First-principles data

When Ca3Pb(CO3)4 [R32] is calculated with r²SCAN, the calculated electronic band gap is 4.86 eV.

We ran HISS on SnInTi6 [P-6m2, No. 187] and found that its calculated electronic band gap is 0.00 eV.

We ran HISS on GaInPSb [P3m1, No. 156] (shear strain of +2.25% between the [0001] and [1-100] directions) and found that its calculated electronic band gap is 0.93 eV.

When the (100) facet of MoTa4C4 [I4/m, No. 87] (10.4 Å thick film) is calculated with GGA-PBEsol, the calculated electronic band gap is 0.00 eV.

We ran HSE on Ti3ZrBa4O12 [I4mm, No. 107] and found that its calculated electronic band gap is 3.58 eV.

When PuTl2I4Br2 [P-1, No. 2] is calculated with r2SCAN+U, the calculated electronic band gap is 0.78 eV.

When wurtzite MgO [P63mc] is calculated with r2SCAN0, the calculated electronic band gap is 6.41 eV. Experimentally, MgO (Fm-3m) has a band gap of 7.6 eV.

We ran GW (G0W0@r2SCAN) on SnMnF6 [R-3, No. 148] and found that its calculated electronic band gap is 5.61 eV.

When Cd2Pb3Sn3S8 [Pmm2] is calculated with revM06, the calculated electronic band gap is 1.39 eV.

We ran HSE on Ta2Ba4O9 [C2/c, No. 15] and found that its calculated electronic band gap is 5.04 eV.

When LaInOSe2 [Aem2] is calculated with HSE, the calculated electronic band gap is 1.85 eV.

We ran HSE on Ca(OH)I [C2/m] and found that its calculated electronic band gap is 4.94 eV.

We ran HSE on Nb2WO6 [C222, No. 21] and found that its calculated electronic band gap is 0.00 eV.

When BiY3O6 [I41/acd, No. 142] is calculated with r2SCAN+rVV10, the calculated electronic band gap is 2.19 eV.

When SnPb3MgTe5 [R3m, No. 160] (ordered, space group R3m, 21% unlike pairs) is calculated with GGA-PBEsol, the calculated electronic band gap is 0.35 eV.

When C18H10Cl2N2O2 [P-1, No. 2] is calculated with HSE, the calculated electronic band gap is 1.77 eV.

When Lu2Sn2O7 [Fd-3m] is calculated with HSE, the calculated electronic band gap is 4.42 eV.

We ran HSE on Pb2Br3F [C2/m, No. 12] and found that its calculated electronic band gap is 3.34 eV.

When Nb4TiC4 [I4/m, No. 87] (-2% axial strain in the [110] direction) is calculated with HLE17, the calculated electronic band gap is 0.00 eV.

We ran HSE on GaGe2Sb [I-42d] (remark: doubtful) and found that its calculated electronic band gap is 0.30 eV.

When AlIn2N2As [P3m1, No. 156] is calculated with GGA-PBEsol, the calculated electronic band gap is 0.00 eV.

When UMnLi2Cl8 [P2/m, No. 10] is calculated with HSE, the calculated electronic band gap is 3.11 eV.

When Ac4CoBr5 [Immm] is calculated with HSE, the calculated electronic band gap is 0.00 eV.

We ran r²SCAN on IrSrBa2O6 [C2/m, No. 12] and found that its calculated electronic band gap is 0.76 eV.